Simulation summary

## AuCu4In in F-43m
PET-OMat-S (machine-learned potential) results
formation energy: 0.0 eV per atom

## tetragonal Zn₄Pt₃Pd in P4/mmm
WC results
formation energy: -0.7 eV per atom